Calculations on cubic CoMnCr2 [F-43m, cubic] with DFT (r2SCAN) yield a plasma frequency of 2.00 eV, a rms Fermi velocity of 1.56 ×10⁵ m/s, a resistivity times mean free path of 26.8 ×10⁻¹⁶ Ω m² and a spin polarisation of current of 0.0 %.
With DFT (r2SCAN), we obtain for CeCuInS3 [Cmcm] a field gradient Vzz (Cu) of -0.64 ×10²¹ V/m², a field gradient's asymmetry (Cu) of 0.36, a quadrupole coupling size (Cu) of 3.40 MHz, a highest NQR line (Cu) of 1.74 MHz, a field gradient Vzz (In) of 1.81 ×10²¹ V/m² and a field gradient's asymmetry (In) of 0.07.